Computed values

crystal  symmetry  functional  remark  result
Cd₉Ga₄Te₁₁  Pmm2, no. 25  r2SCAN+rVV10  -  unit cell volume (Z = 1) 787.9 Å³
monoclinic double perovskite Sr₂SmNbO₆  -  HSE  -  cell volume V (Z = 2) 288.8 Å³
CePdGe  Pnma, no. 62  r²SCAN  -  unit cell volume (12 atoms) 251.9 Å³
K₆Cd₃O  C2/m, no. 12  MACE-MPA-0 (machine-learned potential)  -  volume of the conventional unit cell (Z = 2) 833.8 Å³
Ti₂WNiSi₄  Pm, no. 6  GGA-PBEsol  -  unit cell volume 109.5 Å³; number of atoms in the cell 8; volume per atom 13.68 Å³
GaNbO₄  Cmcm, no. 63  MACE-MPA-0 (machine-learned potential)  -  unit cell volume (Z = 4) 320.7 Å³
C15 NbCo2  Fd-3m  optB88-vdW  -  cell volume V 303.1 Å³; number of atoms in the cell 24
Sn₃Pb₂Si  P3m1, no. 156  GGA-PBEsol  -  unit cell volume 204.9 Å³; number of formula units Z 1
Ti₃Ru  P4/mmm, no. 123  MACE-MPA-0 (machine-learned potential)  -  cell volume V (Z = 1) 63.28 Å³; volume per atom 15.82 Å³
LiSeO4  P-1  r²SCAN  -  cell volume V 147.8 Å³; number of formula units Z 2; volume per atom 12.32 Å³
LiOH  R3m, no. 160  r²SCAN  -  cell volume (hexagonal axes, 9 atoms) 68.30 Å³
LaYV2O8  I-4  r²SCAN  -  cell volume V (24 atoms) 303.0 Å³
siderite (FeCO₃)  R3̄c, no. 167  GGA-PBEsol  -  volume of the unit cell (hexagonal axes) 282.0 Å³; number of atoms in the cell 30
CeCl₂F  C2/c, no. 15  r2SCAN+U  -  conventional cell volume (16 atoms) 376.0 Å³
CdZrCSe  P3m1, no. 156  r²SCAN  -  unit cell volume 91.54 Å³; number of formula units Z 1; volume per atom 22.88 Å³
Y₂SbTe  R3m, no. 160  r²SCAN  -  volume of the conventional unit cell (hexagonal axes, Z = 3) 360.7 Å³; volume per atom 30.06 Å³
A15 Ti₃Ir  -  vdW-DF-cx  -  unit cell volume (8 atoms) 122.7 Å³
SrAl2Te4  P4/nbm  r²SCAN  -  volume of the unit cell 473.6 Å³; number of atoms in the cell 14; volume per atom 33.83 Å³
NaF  F-43m  r²SCAN  -  cell volume V (Z = 4) 129.8 Å³; volume per atom 16.22 Å³
Pb2TiSnO6  Fm-3m  MACE-MPA-0 (machine-learned potential)  -  unit cell volume 530.6 Å³; number of formula units Z 4
Ca₇La  P6̄m2, no. 187  SevenNet-0 (machine-learned potential)  -  unit cell volume 333.0 Å³; number of atoms in the cell 8
SnSiC4N8  P-43m  PET-MAD-S 1.6 (machine-learned potential)  -  conventional cell volume (14 atoms) 337.5 Å³
La₂Au₁₇  R3̄m, no. 166  r²SCAN  -  unit cell volume (hexagonal axes, 57 atoms) 1131 Å³
Ba₂Ag₄GeSb₃  P4̄m2, no. 115  r2SCAN+rVV10  -  volume of the conventional unit cell (Z = 1) 258.0 Å³
FeIr₃  P4/mmm, no. 123  MACE-MPA-0 (machine-learned potential)  -  conventional cell volume (Z = 1) 56.12 Å³
Tl₂Ba₂CaCu₂O₈  I4/mmm, no. 139  optB86b-vdW  -  unit cell volume (Z = 2) 442.2 Å³; volume per atom 14.74 Å³
Mn₃CoSn₈  P422, no. 89  GGA-PBEsol  doubtful  volume of the unit cell (Z = 1) 222.5 Å³
CrUO₅(SeO₄)  P1̄, no. 2  r2SCAN+rVV10  -  volume of the unit cell 361.9 Å³; number of atoms in the cell 24
BN  F4̄3m, no. 216  SevenNet-l3i5 (machine-learned potential)  -  unit cell volume (8 atoms) 47.36 Å³; volume per atom 5.920 Å³
Zr₃Rh₆Fe₂Co  C2/m, no. 12  PET-OMat-S (machine-learned potential)  not the ground state  unit cell volume (24 atoms) 362.8 Å³
NbSTe  R3m, no. 160  PBE+D3(BJ)  -  unit-cell volume (hexagonal axes, 9 atoms) 194.5 Å³; volume per atom 21.61 Å³
CdZnSe2  R3m  PET-OMAD-S+D3(BJ) (machine-learned potential)  -  volume of the conventional unit cell (hexagonal axes) 292.5 Å³; number of formula units Z 3